Q: What does r²SCAN+U give for Co₂GeO₄ (space group R3̄m, No. 166)?
A: The cell volume V (hexagonal axes) is 434.3 Å³, the number of formula units Z is 6 and the volume per atom is 10.34 Å³.

Task: estimate the r²SCAN+rVV10 result for Zr₂O₄(CO₂) (space group P1̄, No. 2).
Answer: cell volume V 874.8 Å³ and number of atoms in the cell 72

Q: What does DFT (r2SCAN) give for Si₃P₄ (space group C2/m, No. 12)?
A: The volume of the unit cell (Z = 4) is 654.9 Å³ and the volume per atom is 23.39 Å³.

Task: estimate the r²SCAN+rVV10 result for SmBiTe (space group P4/nmm, No. 129).
Answer: cell volume V (Z = 2) 182.4 Å³

Q: What does MACE-MPA-0 (machine-learned potential) give for AlGaZnO₄ (space group R3m, No. 160)?
A: The unit cell volume (hexagonal axes) is 224.5 Å³, the number of formula units Z is 3 and the volume per atom is 10.69 Å³.

Task: estimate the PET-OMat-S+D3(BJ) (machine-learned potential) result for TiGeO4 (space group Cmmm).
Answer: unit cell volume 121.0 Å³ and number of atoms in the cell 12

Q: What does PET-MAD-S 1.6 (machine-learned potential) give for CsKLi₂Se₂ (space group P4mm, No. 99)?
A: The unit cell volume is 165.5 Å³ and the number of formula units Z is 1.

Q: What does rev-vdW-DF2 give for MoAs (space group P-6m2)?
A: The unit-cell volume (2 atoms) is 32.44 Å³ and the volume per atom is 16.22 Å³.

Task: estimate the MACE-MPA-0+D3(BJ) (machine-learned potential) result for RbBS₃ (space group P2₁/c, No. 14).
Answer: unit cell volume 453.9 Å³ and number of atoms in the cell 20

Q: What does SevenNet-0 (machine-learned potential) give for InGa3P4 (space group Pm)?
A: The unit-cell volume is 177.0 Å³ and the number of atoms in the cell is 8.

Q: What does MACE-MPA-0 (machine-learned potential) give for HgBe₃S₃Se (space group P3m1, No. 156)?
A: The unit cell volume is 144.1 Å³ and the number of atoms in the cell is 8.

Task: estimate the DFT (r2SCAN) result for LiCo₃C (space group Pm3̄m, No. 221).
Answer: unit-cell volume 53.15 Å³, number of atoms in the cell 5 and volume per atom 10.63 Å³

Task: estimate the DFT (r2SCAN) result for Ni₅Ag (space group P4/mmm, No. 123).
Answer: conventional cell volume 69.94 Å³ and number of atoms in the cell 6

Task: estimate the DFT-PBEsol result for HfPd₂Al (space group P4/mmm, No. 123).
Answer: unit cell volume 62.38 Å³ and number of atoms in the cell 4

Task: estimate the PBE0 result for cubic perovskite CsHgF₃.
Answer: volume of the unit cell (5 atoms) 97.95 Å³ and volume per atom 19.59 Å³

Q: What does r²SCAN+rVV10 give for (HCl)2(SeCl4) (space group C2/c)?
A: The volume of the unit cell (Z = 4) is 827.6 Å³.